Calculated properties

## Mg2VF6 (space group P42/mnm)
r2SCAN+U results
one-dimensional rms displacement of Mg atoms at 0 K: 0.050 angstrom
one-dimensional rms displacement of V atoms at 0 K: 0.040 angstrom
one-dimensional rms displacement of F atoms at 0 K: 0.060 angstrom

## interface between ScPd₃ and 4H-SiC(0001̄)
r2SCAN with HSE06 band edges results
remark: this method failed its lab check
n-type Schottky barrier: 1.72 eV
p-type Schottky barrier: 1.41 eV